Simulation summary

Sc4TiZn5 (space group P4/mmm)
functional: DFT-r2SCAN
bulk resistivity times mean free path along the axis where the product is largest: 16.7 ×10⁻¹⁶ Ω m²

Y2PtAu (space group Amm2)
functional: DFT-PBEsol
calculated energy band gap: 0.00 eV

Li5Ni3Sn2O10 (space group P-1)
functional: r²SCAN+U
electron effective mass for density of states calculations: 3.5 m_e
effective density of states at the conduction band edge at room temperature: 1.6e+20 cm⁻³
splitting between the lowest CB and the next like-spin CB: 3.63 eV
energy separation to the opposite-spin conduction band minimum: 2.18 eV
hole mass: 3.0 m_e
mh* (DOS): 3.9 m_e

SrH2S2, atomically thin sheet, two monolayers in the same orientation, hydrogen above sulfur
functional: rVV10
interlayer binding energy of the bilayer: 0.259 J/m2

HfTiO4 (space group I4_1/a), vacant Hf site, under the most favorable growth conditions for the defect
functional: r²SCAN with HSE06 band edges
formation energy at the VBM for charge state -3: 11.38 eV
formation energy at the VBM for charge state -4: 12.72 eV

Pm-3m ZrIr3(100) on P63/mmc PtSb(10-10)
functional: r²SCAN+rVV10
work of separation: 2.97 J/m2
shortest nearest-neighbor distance across the interface: 2.55 Å
work function of ZrIr3 minus that of PtSb: 0.510 eV

Zr2PdPtSn2 (space group Pm)
functional: DFT-r2SCAN
atomic volume: 21.5 Å³ per atom

K8At5Br3 (space group R-3m)
functional: r²SCAN+rVV10
minimum potassium–bromine bond distance d_min: 3.36 Å
minimum potassium–astatine bond distance d_min: 3.48 Å

InAl5As3Sb3 (space group P3m1), -1.5% biaxial strain in the (11-20) plane, other dimensions held
functional: DFT-r2SCAN
lowest optical phonon frequency at Γ (imaginary shown as negative): 33.90 1/cm

Rb4Au6S5 (space group P-62c)
functional: r²SCAN+rVV10
splitting of the top two valence bands: 0.00 eV

Li6Gd2UN6 (space group P-31m)
functional: DFT-r2SCAN
magnitude of ms(Gd) with SOC: 6.87 Bohr magnetons

tetragonal SnO2(110) with a cubic BP(110) overlayer
functional: r²SCAN+rVV10
work of separation: 1.72 J/m2
shortest nearest-neighbor distance across the interface: 1.39 Å
interface dipole Δ: -0.65 eV

PbV2Cl6 (space group P-31m)
functional: r²SCAN+U+rVV10
in-plane (ab) hole effective mass: 6.2 m_e
c-axis hole effective mass: 2.3 m_e

CaAgZn4 (space group F-43m)
functional: DFT-r2SCAN
small-sphere absorption in water over the 400–700 nm range: 12 μm²/μm³
small-sphere absorption in water over the 700–1350 nm range: 3.5 μm²/μm³

RuGeO4 (space group Cmmm), same cell size and shape as RuWO4
functional: DFT-PBEsol
electronic density of states near the Fermi level (within about 0.2 eV): 0.564 states/eV per atom

Sc2W2C3 (space group C2/m)
functional: DFT-r2SCAN
bulk resistivity times mean free path along the axis where the product is largest: 35.7 ×10⁻¹⁶ Ω m²

RaSrTa2O7 (space group Immm)
functional: DFT-r2SCAN
energy above hull (E_hull): 0.0 meV/atom
crystal binding energy relative to isolated atoms: 6.85 eV per atom
theoretical density: 8.02 g/cc
formation energy per atom including spin-orbit coupling: -3.296 eV per atom

film of Zr0.7Ti0.3O2 on Si
functional: dielectric-dependent PBE0
remark: a learned potential made the glass; this method failed its lab check
calculated band-gap energy of the gate insulator: 4.975 eV

Au3In2Sn, (010) surface slab, thickness: approx. 8 Å, indexing: ordered cell, substitution: Ag for outermost In
functional: DFT-HSE06
electron work function: 4.42 eV

CuSc2O4 (space group P2_1/c)
functional: DFT-r2SCAN
maximum magnetic moment on an individual atom: 0.64 Bohr magnetons

AlS (space group Pnnm)
functional: DFT-HSE06
calculated direct gap Eg,dir: 2.710 eV

zinc-blende MgSe (space group F-43m)
functional: HSE06+D3
atomic volume: 25.2 Å³ per atom

CuGa3As2Te2 (space group P-4m2), substitutional F impurity at the Te site, under the most favorable growth conditions for the defect
functional: r²SCAN+rVV10 with HSE06 band edges
remark: further charges may be stable
formation energy for EF in the middle of the band gap: 2.09 eV

B2 PdAl, substitutional Pt impurity at the Al site, sublattice concentration 1/16
functional: rev-vdW-DF2
remark: doubtful: it includes the strain energy of another functional's geometry
energy of substitution: 0.41 eV

Nb5C2 (space group C2/c)
functional: DFT-r2SCAN
interband ε2 at 3 eV: 17
interband ε2 at 5 eV: 12

V(PO4)F (space group P-1)
functional: r²SCAN+U
B/G ratio: 1.53
longitudinal sound velocity vL: 6.28 km s⁻¹
shear wave velocity: 3.72 km s⁻¹
average sound velocity: 4.12 km s⁻¹
ΘD: 537 K
minimal lattice thermal conductivity (k_min): 1.5 W m⁻¹ K⁻¹

GdAu2 (space group I4/mmm)
functional: DFT-r2SCAN
principal EFG component Vzz at the Gd site: -2.14 ×10²¹ V/m²
electric field gradient asymmetry η at the gadolinium nucleus: 0.18
abs(CQ) for Gd: 65.6 MHz
highest zero-field quadrupole resonance frequency of the Gd nuclei: 33.0 MHz

Bi2SbTe3 (space group P-3m1), Mössbauer signal from 121Sb nuclei
functional: r²SCAN+rVV10
δ(Sb) relative to InSb: -6.22 mm/s
antimony nuclear quadrupole coupling e²Qq: 0.31 mm/s

BaPr2ZnS5 (space group I4/mcm)
functional: DFT-r2SCAN
electron band mass: 0.49 m_e

(0001) Ti2AlN surface (space group R-3m), top layer Ti, then N and, on the other side, top layer Al, then Ti
functional: DFT-r2SCAN
mean specific surface energy: 2.10 J/m2
average tensile surface stress (τ11 + τ22)/2: 1.5 N/m

MoNi3P2 (space group Pmc21)
functional: DFT-r2SCAN
mean Mo Bader volume: 12.8 Å³
mean Ni Bader volume: 10.1 Å³
mean P Bader volume: 13.2 Å³

La0.5Y0.5LuO3/La0.5Bi0.5In0.5Lu0.5O3 heterojunction (substrate: La0.5Bi0.5In0.5Lu0.5O3(001))
functional: a dielectric-dependent hybrid + SOC
remark: this method failed a lab check: barrier for electrons
conduction band offset Ec(La0.5Bi0.5In0.5Lu0.5O3) − Ec(La0.5Y0.5LuO3): -2.02 eV